Calculated properties

Fr6 O1 Te2 in #164 / r²SCAN+rVV10 / NN Fr–O separation 2.90 angstrom / NN Fr–Te separation 3.94 angstrom
Zr6GeTe2 in P-62m / DFT-r2SCAN / NN Zr–Ge separation 2.71 angstrom / NN Zr–Te separation 2.93 angstrom
Li2In2TeS3 in C2 / r²SCAN+rVV10 / NN Li–S separation 2.43 angstrom / NN In–S separation 2.48 angstrom / NN Li–Te separation 2.72 angstrom
Au2 Pd1 Sc8 in #12 / DFT-r2SCAN / NN Sc–Au separation 2.70 angstrom / NN Sc–Pd separation 2.73 angstrom